Compound, Method, d_min (film–substrate) [Å], Interface dipole potential [eV]
P63/mmc Ti2GaC(0001) on P-31m CaSb2O6(10-11), r2SCAN+rVV10, 1.84, 0.0955